First-principles data

| compound | symmetry | system | theory | remark | result | experiment |
|---|---|---|---|---|---|---|
| Ti$_4$NbIr | No. 12 | - | r²SCAN | - | shear modulus 61.0 GPa; Young's modulus 162 GPa; ν 0.33; ρ$_{calc}$ 8.09 g cm⁻³; modulus of hydrostatic compression 155 GPa; universal anisotropy index (5G_V/G$_R$ + K$_V$/K$_R$ − 6) 0.08 | - |
| Sc$_4$Se$_3$SCl$_4$ | No. 35 | - | r2SCAN+D4 | - | magnetization M 0.0 μB per atom | - |
| Ba2Pd3Ga4Sn | P-4m2 | - | r²SCAN | - | real part of the dielectric constant at a wavelength of 633 nm -9.7; imaginary part of the relative permittivity at 633 nm 18 | - |
| RbAgHgSe$_2$ | No. 12 | - | r2SCAN+rVV10 | - | average QTAIM atomic volume of Rb 28.8 Å3; average QTAIM atomic volume of Ag 21.0 Å3; average QTAIM atomic volume of Hg 26.5 Å3; average QTAIM atomic volume of Se 33.4 Å3 | - |
| Cs2S | Pnma | - | r2SCAN+rVV10 | - | shear modulus 7.1 GPa; Young's modulus 18.8 GPa; ν 0.32; ρ$_{calc}$ 4.23 g cm⁻³; modulus of hydrostatic compression 16.5 GPa; universal anisotropy index (5G_V/G$_R$ + K$_V$/K$_R$ − 6) 0.70 | density = 4.15 g/cm³ (pycnometric), bulk modulus = 6.7 GPa |
| Sm$_3$NiAlS$_7$ | No. 173 | - | r2SCAN shifted to the HSE06 gap | - | ordinary refractive index at 589 nm 2.56; c-axis refractive index at 589 nm 2.61 | - |
| DyCuIn | No. 189 | - | r²SCAN | - | principal component of the electric field gradient at the indium site -6.69 ×10²¹ V/m²; η$_Q$(In) 0.08; In quadrupolar coupling constant C$_Q$ (absolute value) 125 MHz; highest ν$_{NQR}$(In) 20.8 MHz | - |
| TaCo$_2$In | No. 123 | - | GGA-PBEsol | - | electronic DOS in a window of about ±0.2 eV centered on the Fermi energy 0.806 states/eV per atom; avg. Fermi velocity v$_F$ 2.369 10⁵ m/s; spin polarization P close to the Fermi level -33.13 %; maximum atom-resolved spin moment 0.620 Bohr magnetons | - |
| amorphous Si$_{0.54}$Ba$_{0.38}$Y$_{0.08}$O$_x$N$_y$ (N/(N+O) = 0.44) | - | - | r2SCAN+rVV10 | a learned potential made the glass | volumetric mass density 4.308 g cm⁻³; Young's modulus 76.611 GPa; mean cationic coordination number ⟨CN⟩ 5.358; average nearest-neighbor bond length 2.330 Å; formation energy E$_f$ -2.335 eV atom⁻¹ | - |
| Mn$_5$MoSi$_2$ | No. 115 | - | PET-OMat-S (machine-learned potential) | without LO-TO splitting | highest optical phonon frequency at Γ 416 1/cm | - |
| NiTh$_5$Se$_4$ | No. 87 | - | r2SCAN+rVV10 | - | principal component of the electric field gradient at the nickel site -3.85 ×10²¹ V/m²; η$_Q$(Ni) 0.00; Ni quadrupolar coupling constant C$_Q$ (absolute value) 15.1 MHz; highest ν$_{NQR}$(Ni) 7.54 MHz; principal component of the electric field gradient at the selenium site 2.97 ×10²¹ V/m²; η$_Q$(Se) 0.24 | - |
| wurtzite GaN | P63mc | Al on Ga's site next to Mn on Ga's site | HSE | - | (+/2+) level relative to the valence band maximum 0.36 eV; (+/2+) level's depth below the conduction band minimum 2.83 eV; (0/+) level relative to the valence band maximum 0.86 eV; donor ionization energy (0/+) 2.34 eV; acceptor ionization energy (−/0) 1.60 eV; (−/0) level's depth below the conduction band minimum 1.60 eV | - |
| FeRh$_3$Ir$_4$ | No. 12 | 193Ir Mössbauer parameters | r²SCAN | - | ⟨δ⟩ relative to Ir metal 0.45 mm/s | - |
| Fe$_8$Al | No. 139 | - | PET-OMat-S (machine-learned potential) | without LO-TO splitting | highest optical phonon frequency at Γ 330 1/cm | - |
| SrAg$_2$Sn$_2$ | No. 139 | - | r²SCAN | - | ρ$_{calc}$ 7.00 g cm⁻³ | - |
| HfP$_2$O$_6$F$_2$ | No. 164 | hole-type charge carriers | r2SCAN+SOC | - | maximum power factor per unit relaxation time (PF/τ) at 300 K 9.4 ×10¹⁰ W/(m K² s); maximum power factor per unit relaxation time (PF/τ) at 600 K 17 ×10¹⁰ W/(m K² s); maximum power factor per unit relaxation time (PF/τ) at 900 K 22 ×10¹⁰ W/(m K² s) | - |
| Rb2NaInI4 | P2/m | - | r²SCAN | - | calculated bandgap energy 3.1 eV | - |
| In$_{0.875}$Co$_{0.125}$Sb | No. 216 | disordered solid solution | r2SCAN+rVV10 | - | E$_{form}$ -0.1 eV atom⁻¹ | - |
| amorphous Ge$_{14}$S$_{50}$Se$_{36}$ | - | - | r2SCAN+rVV10 | a learned potential made the glass | vibrational specific heat (harmonic, T = 500 K) 0.440 J g⁻¹ K⁻¹; vibrational specific heat (harmonic, T = 600 K) 0.445 J g⁻¹ K⁻¹ | - |
| BaOsF6 | R-3 | - | SevenNet-l3i5 (machine-learned potential) | - | lowest q = 0 optical phonon frequency ν$_{opt}$ (minus sign if imaginary) 67.65 1/cm | - |
| HgP$_2$ | No. 160 | - | HSE06+SOC | - | undoped electrical conductivity over relaxation time at 600 K 0.061 ×10¹⁸ per Ω m s; undoped electrical conductivity over relaxation time at 900 K 0.90 ×10¹⁸ per Ω m s | - |
| HgSnSe | Cmme | -1% biaxial strain in the (001) plane | HISS+SOC | - | electronic DOS in a window of about ±0.2 eV centered on the Fermi energy 0.100 states/eV per atom | - |
| Ca$_3$Au$_9$In$_2$ | No. 71 | - | r²SCAN | - | reflectivity at 450 nm 63 %; reflectivity at 550 nm 70 %; reflectivity at 633 nm 73 %; reflectivity at 650 nm 74 % | - |
| BiSc6O12 | R-3 | - | HSE | - | calculated bandgap energy 0.0 eV | - |